Calculations on Sc4TaCo5 (P4/mmm, #123) with r2SCAN yield a Vzz at the Ta nucleus of 15.3 ×10²¹ V/m², a quadrupole asymmetry parameter for tantalum of 0.00, a Ta NQCC (absolute value) of 1176 MHz and a position of the highest-frequency peak in the tantalum NQR spectrum of 252 MHz.

With r2SCAN, we obtain for Fe2Rh3Pt3 (Pmmm) a Vzz at the Fe nucleus of 0.81 ×10²¹ V/m² and a quadrupole asymmetry parameter for iron of 0.77.

With r2SCAN, we obtain for AcCuSeS (P2_1/c, #14) a Vzz at the Cu nucleus of 2.37 ×10²¹ V/m², a quadrupole asymmetry parameter for copper of 0.49, a Cu NQCC (absolute value) of 12.6 MHz, a position of the highest-frequency peak in the copper NQR spectrum of 6.56 MHz, a Vzz at the Ac nucleus of -22.2 ×10²¹ V/m² and a quadrupole asymmetry parameter for actinium of 0.25.

Calculations on Li6Mg3Tl (P2_1/m, #11) with r2SCAN yield a Vzz at the Tl nucleus of 6.42 ×10²¹ V/m² and a quadrupole asymmetry parameter for thallium of 0.89.